compound	symmetry	system	functional	result
TaNbMn2Ni4	P4/mmm	-0.5% uniaxial strain along [001]	MACE-MPA-0 (machine-learned potential)	energy relative to the unstrained cell 0.135 meV/atom; uniaxial stress, positive in tension -0.728 GPa
InAl₃Sb₂As₂	Cm	+0.8% biaxial strain in the (010) plane	PET-MAD-S 1.6+D3(BJ) (machine-learned potential)	energy relative to the unstrained cell 1.250 meV/atom; mean in-plane stress, positive in tension 0.911 GPa